First-principles data

Compound; Symmetry; Functional; Result
DyAg5F8; I-4; DFT-r2SCAN; cell volume (Z = 2) 379.4 Å³
Rb2CAs2; C2/m, No. 12; rSCAN; "unit cell volume 354.0 Å³; number of formula units Z 2"
Ta2MnPt9; P4/mmm, No. 123; DFT-HSE06; unit-cell volume (12 atoms) 185.2 Å³
Mo4CuAs4; I4/m, No. 87; DFT-r2SCAN; "cell volume (Z = 2) 297.5 Å³; volume per atom 16.53 Å³"
ScZr3In4; P4/mmm; DFT-r2SCAN; "unit cell volume 176.0 Å³; number of formula units Z 1"
beta-VO(PO4); -; r2SCAN+U; "volume of the unit cell 333.2 Å³; number of formula units Z 4; volume per atom 11.90 Å³"
Y2CoGa3; Cm, No. 8; N12; "unit-cell volume (Z = 2) 221.1 Å³; volume per atom 18.42 Å³"
Ti2Ta3; R-3m, No. 166; SevenNet-0 (machine-learned potential); unit cell volume (hexagonal axes, Z = 3) 268.0 Å³
Be12BC5; P4/nmm, No. 129; DFT-r2SCAN; "volume of the unit cell (Z = 2) 248.8 Å³; volume per atom 6.910 Å³"
V2MoO8; Cm, No. 8; rVV10; "unit cell volume (22 atoms) 297.0 Å³; volume per atom 13.50 Å³"
CaTiO3; P21/c, No. 14; DFT-r2SCAN; "volume of the unit cell 257.2 Å³; number of atoms in the cell 20; volume per atom 12.86 Å³"
Zn4SeS3; P-43m; PET-OMat-S (machine-learned potential); "volume of the unit cell 168.2 Å³; number of formula units Z 1"